monoclinic PtGeSe3 (space group C2/m), free carriers (electrons) by r2SCAN with spin–orbit coupling (remark: The undoped crystal's own electrons and holes change the coefficient by 10 μV/K or more up to 10¹⁸ per cm³ at 900 K, and the second set's often at heavier doping and lower temperature too. Those values hang on the gap, and on giving electrons and holes the same relaxation time. r2SCAN usually makes a gap too narrow. HSE06 gives these bands a gap of 1.34 eV) -> Seebeck coefficient at 600 K (doping 1e+18 per cm³) -464 μV/K, Seebeck coefficient at 600 K (doping 1e+19 per cm³) -270 μV/K, Seebeck coefficient at 600 K (doping 1e+20 per cm³) -112 μV/K, Seebeck coefficient at 600 K (doping 1e+21 per cm³) -77 μV/K
monoclinic Mg2Pt3O8 (space group C2/m), holes by r2SCAN with spin–orbit coupling -> Seebeck coefficient at 600 K (doping 1e+18 per cm³) 740 μV/K, Seebeck coefficient at 600 K (doping 1e+19 per cm³) 542 μV/K, Seebeck coefficient at 600 K (doping 1e+20 per cm³) 345 μV/K, Seebeck coefficient at 600 K (doping 1e+21 per cm³) 158 μV/K
C8H10K2N2Zn (space group C2/c), holes by r2SCAN with spin–orbit coupling -> Seebeck coefficient at 600 K (doping 1e+18 per cm³) 710 μV/K, Seebeck coefficient at 600 K (doping 1e+19 per cm³) 511 μV/K, Seebeck coefficient at 600 K (doping 1e+20 per cm³) 312 μV/K, Seebeck coefficient at 600 K (doping 1e+21 per cm³) 104 μV/K
orthorhombic MgSn2O5 (space group Cmcm), free carriers (electrons) by r2SCAN with spin–orbit coupling -> Seebeck coefficient at 600 K (doping 1e+18 per cm³) -429 μV/K, Seebeck coefficient at 600 K (doping 1e+19 per cm³) -236 μV/K, Seebeck coefficient at 600 K (doping 1e+20 per cm³) -83 μV/K
trigonal SrCu2GeS4 (space group P3221), free carriers (electrons) by r2SCAN with spin–orbit coupling -> Seebeck coefficient at 600 K (doping 1e+18 per cm³) -604 μV/K, Seebeck coefficient at 600 K (doping 1e+19 per cm³) -407 μV/K, Seebeck coefficient at 600 K (doping 1e+20 per cm³) -216 μV/K, Seebeck coefficient at 600 K (doping 1e+21 per cm³) -67 μV/K
Ba3HfSn2O9 (space group P-3m1), holes by r2SCAN with spin–orbit coupling -> Seebeck coefficient at 600 K (doping 1e+18 per cm³) 802 μV/K, Seebeck coefficient at 600 K (doping 1e+19 per cm³) 604 μV/K, Seebeck coefficient at 600 K (doping 1e+20 per cm³) 405 μV/K, Seebeck coefficient at 600 K (doping 1e+21 per cm³) 208 μV/K
HgGeTe (space group P3m1), holes by HSE06 with spin–orbit coupling -> Seebeck coefficient at 600 K (doping 1e+18 per cm³) -10 μV/K, Seebeck coefficient at 600 K (doping 1e+19 per cm³) -10 μV/K, Seebeck coefficient at 600 K (doping 1e+20 per cm³) -10 μV/K, Seebeck coefficient at 600 K (doping 1e+21 per cm³) -9 μV/K
tetragonal Sr4SbPO (space group I4mm), free carriers (electrons) by HSE06 with spin–orbit coupling -> Seebeck coefficient at 600 K (doping 1e+18 per cm³) -445 μV/K, Seebeck coefficient at 600 K (doping 1e+19 per cm³) -253 μV/K, Seebeck coefficient at 600 K (doping 1e+20 per cm³) -98 μV/K
ZnBe2Te3 (space group Cc), electrons by HSE06 with spin–orbit coupling -> Seebeck coefficient at 600 K (doping 1e+18 per cm³) -602 μV/K, Seebeck coefficient at 600 K (doping 1e+19 per cm³) -405 μV/K, Seebeck coefficient at 600 K (doping 1e+20 per cm³) -218 μV/K, Seebeck coefficient at 600 K (doping 1e+21 per cm³) -80 μV/K
orthorhombic BiScO4 (space group Cmmm), free carriers (electrons) by r2SCAN with spin–orbit coupling (remark: The undoped crystal's own electrons and holes change the coefficient by 10 μV/K or more up to 10¹⁸ per cm³ at 900 K, and the second set's often at heavier doping and lower temperature too. Those values hang on the gap, and on giving electrons and holes the same relaxation time. r2SCAN usually makes a gap too narrow. HSE06 gives these bands a gap of 1.80 eV) -> Seebeck coefficient at 600 K (doping 1e+18 per cm³) -420 μV/K, Seebeck coefficient at 600 K (doping 1e+19 per cm³) -230 μV/K, Seebeck coefficient at 600 K (doping 1e+20 per cm³) -84 μV/K
cubic Li4(BH4)(NH2)3 (space group I213), free carriers (electrons) by HSE06 with spin–orbit coupling -> Seebeck coefficient at 600 K (doping 1e+18 per cm³) -524 μV/K, Seebeck coefficient at 600 K (doping 1e+19 per cm³) -327 μV/K, Seebeck coefficient at 600 K (doping 1e+20 per cm³) -147 μV/K, Seebeck coefficient at 600 K (doping 1e+21 per cm³) -27 μV/K
anti-Ruddlesden–Popper Ba4As2O, free carriers (electrons) by r2SCAN with spin–orbit coupling (remark: The undoped crystal's own electrons and holes change the coefficient by 10 μV/K or more up to 10¹⁸ per cm³ at 900 K, and the second set's often at heavier doping and lower temperature too. Those values hang on the gap, and on giving electrons and holes the same relaxation time. r2SCAN usually makes a gap too narrow. HSE06 gives these bands a gap of 1.13 eV) -> Seebeck coefficient at 600 K (doping 1e+18 per cm³) -443 μV/K, Seebeck coefficient at 600 K (doping 1e+19 per cm³) -251 μV/K, Seebeck coefficient at 600 K (doping 1e+20 per cm³) -95 μV/K
hexagonal NaSnP (space group P63mc), holes by HSE06 with spin–orbit coupling -> Seebeck coefficient at 600 K (doping 1e+18 per cm³) 628 μV/K, Seebeck coefficient at 600 K (doping 1e+19 per cm³) 430 μV/K, Seebeck coefficient at 600 K (doping 1e+20 per cm³) 232 μV/K, Seebeck coefficient at 600 K (doping 1e+21 per cm³) 60 μV/K
monoclinic TiAs2O7 (space group C2/c), free carriers (electrons) by HSE06 with spin–orbit coupling -> Seebeck coefficient at 600 K (doping 1e+18 per cm³) -712 μV/K, Seebeck coefficient at 600 K (doping 1e+19 per cm³) -514 μV/K, Seebeck coefficient at 600 K (doping 1e+20 per cm³) -321 μV/K, Seebeck coefficient at 600 K (doping 1e+21 per cm³) -149 μV/K
corundum-type Tm2S3, free carriers (electrons) by HSE06 -> Seebeck coefficient at 600 K (doping 1e+18 per cm³) -751 μV/K, Seebeck coefficient at 600 K (doping 1e+19 per cm³) -552 μV/K, Seebeck coefficient at 600 K (doping 1e+20 per cm³) -354 μV/K, Seebeck coefficient at 600 K (doping 1e+21 per cm³) -158 μV/K
monoclinic KCu3Te2 (space group C2/m), free carriers (electrons) by HSE06 with spin–orbit coupling -> Seebeck coefficient at 600 K (doping 1e+18 per cm³) -489 μV/K, Seebeck coefficient at 600 K (doping 1e+19 per cm³) -310 μV/K, Seebeck coefficient at 600 K (doping 1e+20 per cm³) -181 μV/K, Seebeck coefficient at 600 K (doping 1e+21 per cm³) -53 μV/K
monoclinic BaSi(AsO4)2 (space group C2/m), free carriers (electrons) by r2SCAN with spin–orbit coupling -> Seebeck coefficient at 600 K (doping 1e+18 per cm³) -491 μV/K, Seebeck coefficient at 600 K (doping 1e+19 per cm³) -296 μV/K, Seebeck coefficient at 600 K (doping 1e+20 per cm³) -123 μV/K
8H-SiC (space group P63mc), holes by r2SCAN with spin–orbit coupling -> Seebeck coefficient at 600 K (doping 1e+20 per cm³) 301 μV/K, Seebeck coefficient at 600 K (doping 1e+21 per cm³) 128 μV/K
orthorhombic MgPdPt2O6 (space group Cmmm), holes by r2SCAN with spin–orbit coupling (remark: The undoped crystal's own electrons and holes change the coefficient by 10 μV/K or more up to 10¹⁹ per cm³ at 900 K, and the second set's often at heavier doping and lower temperature too. Those values hang on the gap, and on giving electrons and holes the same relaxation time. r2SCAN usually makes a gap too narrow. HSE06 gives these bands a gap of 2.18 eV) -> Seebeck coefficient at 600 K (doping 1e+18 per cm³) 728 μV/K, Seebeck coefficient at 600 K (doping 1e+19 per cm³) 530 μV/K, Seebeck coefficient at 600 K (doping 1e+20 per cm³) 332 μV/K, Seebeck coefficient at 600 K (doping 1e+21 per cm³) 131 μV/K
orthorhombic Ag3AsS4 (space group Pmn21), free carriers (electrons) by HSE06 with spin–orbit coupling -> Seebeck coefficient at 600 K (doping 1e+18 per cm³) -389 μV/K, Seebeck coefficient at 600 K (doping 1e+19 per cm³) -201 μV/K, Seebeck coefficient at 600 K (doping 1e+20 per cm³) -69 μV/K
orthorhombic Ba3GeS5 (space group Pnma), holes by r2SCAN with spin–orbit coupling -> Seebeck coefficient at 600 K (doping 1e+18 per cm³) 727 μV/K, Seebeck coefficient at 600 K (doping 1e+19 per cm³) 529 μV/K, Seebeck coefficient at 600 K (doping 1e+20 per cm³) 332 μV/K, Seebeck coefficient at 600 K (doping 1e+21 per cm³) 141 μV/K
rhombohedral Sr2Pd3O8 (space group R-3m), free carriers (electrons) by HSE06 with spin–orbit coupling -> Seebeck coefficient at 600 K (doping 1e+18 per cm³) -765 μV/K, Seebeck coefficient at 600 K (doping 1e+19 per cm³) -566 μV/K, Seebeck coefficient at 600 K (doping 1e+20 per cm³) -368 μV/K, Seebeck coefficient at 600 K (doping 1e+21 per cm³) -167 μV/K
trigonal HgAs2 (space group P-3m1), free carriers (electrons) by r2SCAN with spin–orbit coupling (remark: The undoped crystal's own electrons and holes change the coefficient by 10 μV/K or more up to 10¹⁸ per cm³ at 300 K, up to 10¹⁹ at 600 K and up to 10²⁰ at 900 K, and the second set's often at heavier doping and lower temperature too. Those values hang on the gap, and on giving electrons and holes the same relaxation time. r2SCAN usually makes a gap too narrow. HSE06 gives these bands a gap of 0.26 eV) -> Seebeck coefficient at 600 K (doping 1e+18 per cm³) -84 μV/K, Seebeck coefficient at 600 K (doping 1e+19 per cm³) -194 μV/K, Seebeck coefficient at 600 K (doping 1e+20 per cm³) -180 μV/K, Seebeck coefficient at 600 K (doping 1e+21 per cm³) -68 μV/K
Sr2LuNbO6 (space group P21/c), holes by r2SCAN with spin–orbit coupling -> Seebeck coefficient at 600 K (doping 1e+18 per cm³) 819 μV/K, Seebeck coefficient at 600 K (doping 1e+19 per cm³) 621 μV/K, Seebeck coefficient at 600 K (doping 1e+20 per cm³) 423 μV/K, Seebeck coefficient at 600 K (doping 1e+21 per cm³) 230 μV/K